First-principles data

Crystal & Symmetry & Method & Transverse speed of sound in a polycrystal [km/s] & Elastic Debye temperature [K] \\
\hline
Hg3Zn3SeS3Te2 & Cm & PET-OMat-S (machine-learned potential) & 1.718 & 190.7 \\